Computed values

r2SCAN gives RuAl2 [I4/mmm] an a of 3.122 angstrom, a c-axis length of 8.434 angstrom, a crystal density of 6.262 g/cc, a mean distance to the closest neighbouring atom of 2.584 angstrom and a min. NN distance for Ru of 2.584 angstrom. Measurements on RuAl2 (Fddd) find a density of 6.206 g/cm³ (X-ray). r2SCAN+U and HSE06 gives MnIn(BO3)2 [P-1] a high-frequency dielectric constant of 3.77, an ionic dielectric constant ε_ion of 5.87, a refr. index of 1.94, a double refraction of 0.230, an electronic zero-frequency reflectivity R(0) of 0.103 and an αel of 11.2 Å³ per formula unit. r2SCAN+U predicts that Na5Np3O12 (sodium neptunium oxide) [No. 189] has a Np 6d projected DOS at the Fermi level (states/eV per Np atom) of 0.002, a Np 5f projected DOS at the Fermi level (states/eV per Np atom) of 2.21 and an O 2p projected DOS at the Fermi level (states/eV per O atom) of 0.037. r2SCAN+U predicts that 9R-CsNiF3 has a magnetic moment per atom of 0.00 Bohr magnetons per atom. In the lab, CsNiF3 (phase not stated) shows a saturation moment per atom of 0.12 μB (4.2 K, not the form ordering near 2.7 K). HSE06 gives HfIr2Si2 (hafnium iridium silicide) [No. 139] (on the lattice of HfNi2Si2) a calculated electronic band gap of 0.00 eV. r2SCAN+rVV10 predicts that the Sb(0001)/TiO2-terminated cubic perovskite-type SrTiO3(001) interface (remark: this method failed a lab check: a work of adhesion's change between two substrates) has a work of interfacial separation per unit area of 0.42 J/m2 and a work of adhesion (capped at twice the metal surface energy) of 0.42 J/m2. HSE06 predicts that CsCuIrBr6 (cesium copper iridium bromide) [No. 5] has a largest sphere-integrated Cu moment magnitude of 0.60 μB. r2SCAN predicts that Zr3RhGa3 intermetallic [No. 63] has an electric field gradient Vzz at Rh of 4.43 ×10²¹ V/m² and a ηQ(Rh) of 0.77. r2SCAN predicts that NbPd6Au intermetallic [No. 123] has a bulk elastic modulus of 189 GPa. r2SCAN gives Ca3Y2ScSe6 (calcium yttrium scandium selenide) [No. 12] an average Bader volume per Ca atom of 13.7 Å^3, an average Bader volume per Y atom of 16.0 Å^3, an average Bader volume per Sc atom of 12.4 Å^3 and an average Bader volume per Se atom of 34.1 Å^3. r2SCAN gives NiPdGa intermetallic [No. 8] a plasma frequency ωp of 4.97 eV, an rms band velocity at the Fermi level of 5.81 ×10⁵ m/s, a resistivity–mean free path product (ρλ) of 12.0 ×10⁻¹⁶ Ω m², a min. plasma freq. of 3.34 eV, a largest principal plasma frequency of 6.35 eV and a resistivity × MFP along the best axis of 7.59 ×10⁻¹⁶ Ω m². r2SCAN gives the Rb3H6TeO6Cl3 (02-21) surface [No. 167] (top layer H, then O, H (out of HCl), HO2 (out of RbHO2) and Te, from the bulk band edges) a VBM depth below vacuum of 6.85 eV. r2SCAN gives Y3Zr3Rh9Si2 (yttrium zirconium rhodium silicide) [No. 189] an average QTAIM charge of Y of 1.74 e, an average QTAIM charge of Zr of 1.62 e, an average QTAIM charge of Rh of -1.25 e and an average QTAIM charge of Si of 0.56 e. r2SCAN gives MnNiO2 (manganese nickel oxide) [No. 65] (remark: doubtful) a volume of 9.9 A^3/atom. r2SCAN gives Ca3ZnAl4O10 [Pca21] (remark: signs depend on the cell's orientation) a purely electronic Pockels coefficient r33 of 0.01 pm/V, a purely electronic Pockels coefficient r51 of -0.01 pm/V, a purely electronic Pockels coefficient r13 of -0.01 pm/V, a purely electronic Pockels coefficient r23 of -0.04 pm/V and a purely electronic Pockels coefficient r42 of -0.04 pm/V. HSE06 with spin–orbit coupling predicts that hole-type charge carriers in SnS (tin sulfide) [No. 36] has a maximum power factor per unit relaxation time (PF/τ) at 300 K of 10 ×10¹⁰ W/(m K² s), a maximum power factor per unit relaxation time (PF/τ) at 600 K of 35 ×10¹⁰ W/(m K² s) and a maximum power factor per unit relaxation time (PF/τ) at 900 K of 63 ×10¹⁰ W/(m K² s).